First-principles data

Calculations on Ni3NbSi2 [C2/m] with PET-OMat-S (machine-learned potential) yield a bulk modulus of 190 GPa.
Calculations on quadruple perovskite Mn4Cu3EuO12 with r2SCAN+U yield a plasma frequency of 1.92 eV, an rms band velocity at the Fermi level of 1.84 ×10⁵ m/s, a resistivity–mean free path product (ρλ) of 40.6 ×10⁻¹⁶ Ω m² and a transport spin polarization of 99 %.
With r2SCAN+rVV10, against HSE06's band edges, we obtain for a chlorine interstitial (Cl_i) in Bi3O2S3 [I4/mmm] a donor ionisation energy (EC − ED) of 0.08 eV, an acceptor level position above Ev of 0.77 eV and a depth of the defect's deepest level from the nearer band edge of 0.08 eV.
Calculations on tetragonal InTlSe2 with revPBE+D3 yield a bulk modulus of 30 GPa.